r2SCAN+rVV10 predicts that BaNSbSr₂ (P4/mmm) has a principal EFG component Vzz at the N site of -1.82 ×10²¹ V/m², a N quadrupolar asymmetry parameter ηQ of 0.00, a magnitude of CQ(N) of 0.898 MHz and a highest N NQR frequency of 0.674 MHz.